DFT results

## VCsN2 (space group C2/c)
r²SCAN results
density ρ: 3.86 g cm⁻³
energy above the convex hull of competing phases: 134 meV per atom
atomisation energy per atom: 4.56 eV per atom

## a-Si0.66Zr0.19La0.15OxNy (N/(N+O) = 0.59)
r²SCAN+rVV10 results
remark: a learned potential made the glass
density ρ: 4.08 g cm⁻³

## Ba8Nb7O24 (space group P3m1)
r²SCAN results
density ρ: 6.27 g cm⁻³

## AgSn2Bi3 (space group P4/mmm)
r²SCAN+rVV10 results
density ρ: 8.97 g cm⁻³
energy above the convex hull of competing phases: 184 meV per atom
atomisation energy per atom: 2.77 eV per atom
DOS(EF): 0.49 per eV per atom

## Ni6ErSi4 (space group P-6m2)
r²SCAN results
density ρ: 7.73 g cm⁻³
energy above the convex hull of competing phases: -2 meV per atom
DOS(EF): 0.49 per eV per atom

## a-Si0.5Sr0.3Ti0.2O1.7
r²SCAN+rVV10 results
remark: a learned potential made the glass
density ρ: 3.312 g cm⁻³
tensile modulus: 65.383 GPa
cation coordination number (mean): 5.077
average bond distance: 2.075 Å
formation energy relative to the pure elements: -3.167 eV per atom

## GaSr2SbO6 (space group I4/m)
r²SCAN results
density ρ: 6.30 g cm⁻³
energy above the convex hull of competing phases: -13 meV per atom
atomisation energy per atom: 5.07 eV per atom
observed: density = 6.22 g/cm³ (tetragonal)

## a-Ge18Se5Si27Te50
r²SCAN+rVV10 results
remark: a learned potential made the glass
density ρ: 4.499 g cm⁻³
tensile modulus: 22.573 GPa
mean number of nearest neighbours: 2.907
average bond distance: 2.545 Å
formation energy relative to the pure elements: 0.016 eV per atom

## Pb2ZnZr6 (space group P-62m)
r²SCAN results
density ρ: 8.35 g cm⁻³
energy above the convex hull of competing phases: 16 meV per atom
atomisation energy per atom: 4.88 eV per atom
DOS(EF): 0.90 per eV per atom

## Re2NbS3Se3 (space group P3m1)
r²SCAN+D3(BJ) results
density ρ: 7.514 g cm⁻³
mean distance to the closest neighbouring atom: 2.454 Å
lattice parameter along the a axis: 3.357 Å
cell length c: 18.08 Å
avg. NN distance at the Re site (6 neighbors): 2.450 Å

## a-Hf0.56Ta0.39Si0.05O2.195
r²SCAN+rVV10 results
remark: a learned potential made the glass
density ρ: 8.343 g cm⁻³
tensile modulus: 122.254 GPa
cation coordination number (mean): 5.973
average bond distance: 2.042 Å
formation energy relative to the pure elements: -3.385 eV per atom

## a-Si0.95Al0.05OxNy (N/(N+O) = 0.5)
r²SCAN+rVV10 results
remark: a learned potential made the glass
density ρ: 2.80 g cm⁻³

## Ga15AuIr24La8 (space group Cmm2)
r²SCAN results
density ρ: 13.58 g cm⁻³
energy above the convex hull of competing phases: 20 meV per atom
atomisation energy per atom: 5.89 eV per atom
DOS(EF): 0.60 per eV per atom

## Ru2NiAl3 (space group P4/mmm)
r²SCAN results
density ρ: 7.378 g cm⁻³
mean distance to the closest neighbouring atom: 2.542 Å
lattice parameter along the a axis: 2.975 Å
cell length c: 8.689 Å
avg. NN distance at the Ru site (14 neighbors): 2.732 Å

## Mg2KSbP (space group P4/nmm)
rev-vdW-DF2 results
density ρ: 3.15 g cm⁻³
energy above the convex hull of competing phases: 109 meV per atom
DOS(EF): 0.14 per eV per atom

## Si2BP (space group P-4m2)
HSE06 results
density ρ: 2.68 g cm⁻³
energy above the convex hull of competing phases: 70 meV per atom